Calculated properties

With DFT (r2SCAN), we obtain for CaBiO2Cl [P21/m, No. 11] a distance to the next valence band of 0.27 eV.
With r²SCAN+rVV10, we obtain for SrPb2Br6 (strontium lead bromide) [C2/m, No. 12] a distance to the next valence band of 0.00 eV.
With DFT (r2SCAN), we obtain for Hf2Ni2GaSb [I-42d] a distance to the next valence band of 0.00 eV.
Calculations on C13H17BrO3 [P21, No. 4] with r²SCAN+rVV10 yield a distance to the next valence band of 0.15 eV.
Calculations on Mg2BiH [Pnma] with DFT (r2SCAN) yield a distance to the next valence band of 0.00 eV.
Calculations on BaAu2O4 (barium gold oxide) [I41/a, No. 88] with DFT (r2SCAN) yield a distance to the next valence band of 0.00 eV.
With DFT (r2SCAN), we obtain for La3AtO7 [Cmcm, No. 63] a distance to the next valence band of 0.30 eV.
With DFT (r2SCAN), we obtain for Tl2AgGaF6 (thallium silver gallium fluoride) [Fm-3m, No. 225] a distance to the next valence band of 0.00 eV.
Calculations on Ra2CuO2Br [R-3m, No. 166] with r²SCAN+rVV10 yield a distance to the next valence band of 0.00 eV.
Calculations on C2H6N2O2 [P21/c, No. 14] with r²SCAN+rVV10 yield a distance to the next valence band of 0.00 eV.
With DFT (r2SCAN), we obtain for Li8Be5(BO3)6 [P-1, No. 2] a distance to the next valence band of 0.00 eV.
With r²SCAN+rVV10, we obtain for LaPrO2Br2 [P4mm, No. 99] a distance to the next valence band of 0.00 eV.
Calculations on BaBiAtO6 [P312] with DFT (r2SCAN) yield a distance to the next valence band of 0.95 eV.
Calculations on FrLiCdS2 (francium lithium cadmium sulfide) [I-4m2, No. 119] with r²SCAN+rVV10 yield a distance to the next valence band of 0.02 eV.
Calculations on Cd2Nb2O7 [Ima2] with DFT (r2SCAN) yield a distance to the next valence band of 0.00 eV.
Calculations on Cs2(OH)At [P21/m] with r²SCAN+rVV10 yield a distance to the next valence band of 0.00 eV.
With r²SCAN+rVV10, we obtain for C13H18N2O7 [P1, No. 1] a distance to the next valence band of 0.09 eV.
Calculations on Fr3NaCl4 [Amm2] with r²SCAN+rVV10 yield a distance to the next valence band of 0.00 eV.
With r²SCAN+rVV10, we obtain for C13H10N2O4 [P-1, No. 2] a distance to the next valence band of 0.15 eV.
With r²SCAN+rVV10, we obtain for Tl2InGaTe4 (thallium indium gallium telluride) [I-42m, No. 121] a distance to the next valence band of 0.50 eV.
Calculations on Na3Nd2YS6 (sodium neodymium yttrium sulfide) [C2/m, No. 12] with DFT (r2SCAN) yield a distance to the next valence band of 0.00 eV.
Calculations on Cs2PbTa6Cl18 [R-3] with DFT (r2SCAN) yield a distance to the next valence band of 1.07 eV.
With r²SCAN+rVV10, we obtain for C10H13N3O6 [P1, No. 1] a distance to the next valence band of 0.09 eV.
With r²SCAN+rVV10, we obtain for RbNa2SbCl6 [R3] a distance to the next valence band of 1.02 eV.